Computed values

r2SCAN+rVV10 predicts that Pd2PtBi6 (P-31m) has an energy above hull of 68 meV/atom, a cohesive energy of 3.54 eV/atom, a states at Fermi level of 0.48 per eV per atom, an unenhanced Sommerfeld coefficient of 10.26 mJ/(mol K²), a density of 11.53 g/cm³ and a formation energy with spin-orbit coupling of -0.128 eV/atom.